DFT results

At the r2SCAN level, Zn₁₁Pr (I4₁/amd, No. 141) shows a states at the Fermi level per eV per atom of its element (Pr 5d) of 0.77 and a states at the Fermi level per eV per atom of its element (Zn 3d) of 0.006. According to r2SCAN+rVV10, the AlSb(110)/Ag₃PO₄(110) interface has a work of separation of 1.64 J/m², a shortest distance across of 1.77 Å and an interface dipole of 0.07 eV.